{"formula": "Y2IrPd", "sg": "Fm-3m", "xc": "DFT-r2SCAN", "interband imaginary permittivity ε″ at 0.5 eV": 15, "interband imaginary permittivity ε″ at 0.75 eV": 30, "interband imaginary permittivity ε″ at 1 eV": 23, "interband imaginary permittivity ε″ at 1.25 eV": 22, "interband imaginary permittivity ε″ at 1.5 eV": 25, "interband imaginary permittivity ε″ at 2 eV": 13}
{"formula": "Ag2Au3Ge", "sg": "Cmmm, orthorhombic", "xc": "DFT-r2SCAN", "interband imaginary permittivity ε″ at 3 eV": 8.1, "interband imaginary permittivity ε″ at 5 eV": 5.0}
{"formula": "SrScAl4", "sg": "F-43m, cubic", "xc": "DFT-r2SCAN", "interband imaginary permittivity ε″ at 3 eV": 16, "interband imaginary permittivity ε″ at 5 eV": 5.9}
{"formula": "HfPd2Zn", "sg": "P4/mmm, tetragonal", "xc": "DFT-r2SCAN", "interband imaginary permittivity ε″ at 3 eV": 8.2, "interband imaginary permittivity ε″ at 5 eV": 11}